First-principles data

With DFT-r2SCAN, we obtain for Pd$_{5}$CuSn$_{2}$ (Pbam, #55) a shortest Pd–Cu distance of 2.67 Å and a shortest Pd–Sn distance of 2.74 Å.
Calculations on K-type europium pyrosilicate with DFT-r2SCAN yield a shortest Si–O distance of 1.61 Å and a shortest Eu–O distance of 2.30 Å.
Calculations on Ca$_{2}$Pd$_{3}$CuAl$_{4}$ (P-4m2, #115) with DFT-r2SCAN yield a shortest Cu–Al distance of 2.47 Å, a shortest Pd–Al distance of 2.47 Å and a shortest Ca–Pd distance of 3.24 Å.
Calculations on Sr4AgZn2 (I4/mmm) with DFT-r2SCAN yield a shortest Sr–Ag distance of 3.38 Å and a shortest Sr–Zn distance of 3.38 Å.
Calculations on SrPd$_{4}$B (Pnma, #62) with DFT-r2SCAN yield a shortest Pd–B distance of 2.07 Å and a shortest Sr–Pd distance of 3.03 Å.
With r2SCAN+U, we obtain for KSrNpBr$_{6}$ (P-31c, #163) a shortest Np–Br distance of 2.92 Å, a shortest Sr–Br distance of 3.05 Å and a shortest K–Br distance of 3.32 Å.
Calculations on RhPdGe$_{2}$ (Pmc2$_{1}$, #26) with DFT-r2SCAN yield a shortest Rh–Ge distance of 2.45 Å and a shortest Pd–Ge distance of 2.49 Å.
With DFT-r2SCAN, we obtain for Ni$_{6}$Rh$_{2}$Pt (C2/m, #12) a shortest Ni–Ni bond length of 2.45 Å, a shortest Ni–Rh distance of 2.47 Å and a shortest Ni–Pt distance of 2.57 Å.
With r2SCAN+U, we obtain for CuCo$_{11}$O$_{16}$ (P2/m, #10) a shortest Co–O distance of 1.91 Å and a shortest Cu–O distance of 1.97 Å.
Calculations on LiLa2OsO6 (P21/c) with DFT-r2SCAN yield a shortest Os–O distance of 1.96 Å, a shortest Li–O distance of 2.09 Å and a shortest La–O distance of 2.41 Å.
With DFT-r2SCAN, we obtain for Sc$_{2}$ZrCuO (P4/mmm, #123) a shortest Sc–O distance of 2.15 Å, a shortest Zr–O distance of 2.21 Å and a shortest Zr–Cu distance of 3.04 Å.
With DFT-r2SCAN, we obtain for Sr6BiAlB6O18 (R-3) a shortest B–O distance of 1.36 Å, a shortest Al–O distance of 1.92 Å, a shortest Bi–O distance of 2.36 Å and a shortest Sr–O distance of 2.50 Å.
Calculations on Mn$_{4}$AlGeC$_{2}$ (P-6m2, #187) with DFT-r2SCAN yield a shortest Mn–C distance of 1.97 Å, a shortest Mn–Ge distance of 2.58 Å and a shortest Mn–Al distance of 2.68 Å.
Calculations on Ra$_{4}$Pd (P2/m, #10) with r2SCAN+rVV10 yield a shortest Ra–Pd distance of 3.18 Å.
With DFT-r2SCAN, we obtain for LiBiW2O8 (P2/c) a shortest W–O distance of 1.78 Å, a shortest Li–O distance of 1.99 Å and a shortest Bi–O distance of 2.31 Å.
Calculations on CaCu5-type ThIr$_{5}$ with DFT-r2SCAN yield a shortest Ir–Ir bond length of 2.65 Å and a shortest Th–Ir distance of 3.06 Å.